Computed values

formula	space group	case	theory	remark	result
L10 FePt	No. 123	dilute solid solution of manganese	r²SCAN	it replaces Fe	ΔH_soln (at solute saturation) 0.23 eV; ΔV on adding the solute 1.5 Å³ per solute atom; impurity magnetic moment -4.0 μ_B
Bi2Te2SeS	No. 2	-	r²SCAN	doubtful: the gap is so narrow that the bands may be inverted	effective mass of electrons 0.07 mₑ